DFT results

| compound | space group | case | functional | remark | result |
|---|---|---|---|---|---|
| SrPd2Bi2 | P21/m | (001) surface, ending in Sr over Bi and, on the other side, ending in Pd over Bi | r2SCAN+rVV10 | - | mean surface energy 0.95 J/m²; mean tensile surface stress averaged over directions 0.0 N/m |
| Ti₄Re₃Al | Pmmm, No. 47 | - | r²SCAN | - | net moment 0.00 μB per atom |
| ScPdCu | Cmcm, No. 63 | - | r²SCAN | - | width of hyperbolic range 0.00 eV; mean interband ε2 from 800 to 2500 nm 32 |
| gallium(III) arsenide | - | Zn–B defect pair (Zn_{Ga}–B_{Ga}) | HSE06 | shallow levels aren't counted | only stable charge -1 e |
| ZrOSe | P213 | - | r²SCAN | - | electronic permittivity 8.21; ionic permittivity 10.5; refractive index 2.87; birefringence 0.000; reflectance below the gap 0.233; electronic polarisability 8.42 Å³ per formula unit |
| Hf₃NiPd₂GaAl₂ | Amm2, No. 38 | - | r²SCAN | - | unscreened plasma energy of free electrons 3.06 eV; least unscreened plasma energy over polarisations 0.98 eV; lowest plasmon 16.63 eV; sunlight absorbed by an opaque piece 44 %; daylight through a 10 nm film 19 %; width of hyperbolic range 0.38 eV |
| Sr₈RuIr₃O₁₆ | I4̄, No. 82 | - | r²SCAN | - | electrons per atom (filled shells, Ru 4d) 5.8; band centre from the Fermi level (filled shells, Ru 4d) -4.61 eV; electrons per atom (filled shells, Ir 5d) 6.8; band centre from the Fermi level (filled shells, Ir 5d) -3.62 eV; electrons per atom (filled shells, O 2p) 5.1; band centre from the Fermi level (filled shells, O 2p) -3.95 eV |
| Cu₂InGaSe₄ | I4̄2m, No. 121 | conduction electrons | r2SCAN+SOC | The undoped crystal's own electrons and holes change the coefficient by 10 μV/K or more up to 10¹⁸ per cm³ at 600 K and up to 10¹⁹ at 900 K, and the second set's often at heavier doping and lower temperature too. Those values hang on the gap, and on giving electrons and holes the same relaxation time. r2SCAN usually makes a gap too narrow. HSE06 gives these bands a gap of 0.78 eV | Seebeck coefficient at 600 K (doping 1e+18 per cm³) -95 μV/K; Seebeck coefficient at 600 K (doping 1e+19 per cm³) -100 μV/K |
| Ir₄Cu₃O₁₂ | Im3̄, No. 204 | neutral Ir interstitial, 38-atom supercell | AM05+U | - | density of states within about 0.4 eV of the Fermi level 0.656 states/eV per atom |
| SrPd₃In₂ | P6/mmm, No. 191 | (101̄0) face | r2SCAN+rVV10 | - | surface energy 1.26 J/m² |
| monocalcium silicate-walstromite | - | Si-site vacancy, 2i site at (0.27, 0.77, 0.98) | HSE06 | further charges may be stable | transition level above valence band (-2/-4) 4.34 eV; transition level below conduction band (-2/-4) 2.27 eV |
| V₂WAl | P4/mmm, No. 123 | - | r²SCAN | - | reflectance (450 nm) 55 %; reflectance (550 nm) 59 %; reflectance (633 nm) 60 %; reflectance (650 nm) 60 % |